{"compound": "HfTa2C2", "space_group": "Immm", "method": "HSE06", "density of states N(E) averaged over approximately EF ± 0.2 eV [states/eV per atom]": 0.241, "VRH shear modulus G [GPa]": 155.2, "Young's modulus E in the Hill approximation [GPa]": 380.3, "Poisson's ratio (Voigt–Reuss–Hill average)": 0.225, "polycrystalline longitudinal sound velocity [km s⁻¹]": 5.647, "transverse elastic wave velocity in the polycrystal [km s⁻¹]": 3.363}
{"compound": "B2 PdAl", "space_group": "Pm-3m", "system": "+1% uniaxial strain along [111]", "method": "HISS", "density of states N(E) averaged over approximately EF ± 0.2 eV [states/eV per atom]": 0.244, "Fermi velocity averaged over the Fermi surface [10⁵ m/s]": 13.42, "strain energy per atom [meV atom⁻¹]": 0.824, "σ (uniaxial, tension positive) [GPa]": 1.729}
{"compound": "TaNbPt8", "space_group": "Cmmm", "method": "r2SCAN", "remark": "doubtful: the average over energy may be far from the value at the Fermi level itself, and can even change the other way", "density of states N(E) averaged over approximately EF ± 0.2 eV [states/eV per atom]": 1.133}
{"compound": "Co2Rh2NiAg", "space_group": "Amm2", "system": "using the Co2Cu2NiAg cell parameters", "method": "PBEsol", "density of states N(E) averaged over approximately EF ± 0.2 eV [states/eV per atom]": 1.271, "degree of spin polarisation around EF [%]": -30.55, "maximum spin magnetic moment on a single atom [μ_B]": 1.731}
{"compound": "platinum monogermanide", "space_group": "P-6m2", "method": "PBEsol", "density of states N(E) averaged over approximately EF ± 0.2 eV [states/eV per atom]": 0.197, "Fermi velocity averaged over the Fermi surface [10⁵ m/s]": 5.006}
{"compound": "CuAl2Si", "space_group": "P63/mmc", "method": "PBEsol", "density of states N(E) averaged over approximately EF ± 0.2 eV [states/eV per atom]": 0.405}
{"compound": "rhombohedral antimony", "space_group": "R-3m", "system": "(11-20) in-plane biaxial strain of +1%", "method": "HSE12", "remark": "doubtful: the k-mesh, or the interpolation on it, may be too coarse", "density of states N(E) averaged over approximately EF ± 0.2 eV [states/eV per atom]": 0.040}
{"compound": "MoZr2N", "space_group": "Immm", "method": "PBEsol", "density of states N(E) averaged over approximately EF ± 0.2 eV [states/eV per atom]": 0.720, "Fermi velocity averaged over the Fermi surface [10⁵ m/s]": 3.097}